First-principles data

According to r2SCAN+U, Rb3HgNi2F9 (rubidium mercury nickel fluoride) in No. 164 has a formation energy of -2.5 eV/atom.
At the r2SCAN+rVV10 level, CsNaAg2Te2 (cesium sodium silver telluride) in No. 12 shows a formation energy of -0.7 eV/atom.
According to PBEsol, rhombohedral bismuth(III) telluride has a formation energy of -0.2 eV/atom. In experiments on Bi2Te3 (R-3m), the formation enthalpy is -78.24 kJ/mol (298 K).
According to r2SCAN, MgRh3Sn2 in Cmmm has a formation energy of -0.5 eV/atom.
According to r2SCAN, intermetallic Zn3InGa2 in No. 12 has a formation energy of 0.1 eV/atom.
At the r2SCAN level, Ca2H2BrI in No. 99 shows a formation energy of -1.5 eV/atom.
At the r2SCAN+rVV10 level, CdUBr6 (cadmium uranium bromide) in No. 12 shows a formation energy of -1.3 eV/atom.
According to PBEsol, Zr5Co2SiGe3 in No. 156 has a formation energy of -0.3 eV/atom.
According to OFR2, intermetallic Ta2Al3Pb in No. 69 has a formation energy of 0.1 eV/atom.
According to r2SCAN, La4Se3SF4 in Fmm2 has a formation energy of -3.3 eV/atom.
At the r2SCAN+rVV10 level, TiMo2Te4 (titanium molybdenum telluride) in No. 2 shows a formation energy of -0.4 eV/atom.
According to r2SCAN, Bi6Zn2Ru8O27 (bismuth zinc ruthenium oxide) in No. 5 has a formation energy of -1.2 eV/atom.
According to r2SCAN, RbErTe4 (rubidium erbium telluride) in No. 125 has a formation energy of -1.1 eV/atom.
At the WC level, Li2CdSnS3Se in No. 8 (remark: doubtful: it includes the strain energy of another functional's geometry) shows a formation energy of -0.8 eV/atom.
At the r2SCAN level, In4NPAs2 in No. 160 shows a formation energy of -0.1 eV/atom.
At the r2SCAN level, Sr3PbF8 (strontium lead fluoride) in No. 139 shows a formation energy of -3.8 eV/atom.
According to r2SCAN, intermetallic Mg3HfAu4 in No. 123 has a formation energy of -0.6 eV/atom.
At the r2SCAN level, BeCdHgS3 (beryllium cadmium mercury sulfide) in No. 156 shows a formation energy of -0.6 eV/atom.
According to MS2, ε-tellurium tetraiodide has a formation energy of -0.1 eV/atom. Experiment gives TeI4 (phase not stated) a formation enthalpy of -42.16 kJ/mol (298.15 K, e.m.f.).
According to MS2, BaHgS2 in Pmc21 has a formation energy of -1.3 eV/atom.
According to r2SCAN, ZnAsP in No. 160 (remark: doubtful: it includes the strain energy of another functional's geometry) has a formation energy of 0.2 eV/atom.
At the r2SCAN level, intermetallic MnCo3 in No. 59 shows a formation energy of 0.1 eV/atom.
At the r2SCAN+rVV10 level, Ca3SbP in No. 59 shows a formation energy of -1.3 eV/atom.
At the HSE06 level, BeHgSi2P4 in No. 82 shows a formation energy of -0.2 eV/atom.